DFT results

According to AFQMC, zinc-blende AlAs (space group F-43m) has a cell volume V (Z = 4) of 183.3 Å³.
At the TM level, tantalum zinc carbide (Ta2ZnC) (space group R-3m, rhombohedral) shows a volume of the conventional unit cell (hexagonal axes, 12 atoms) of 168.8 Å³.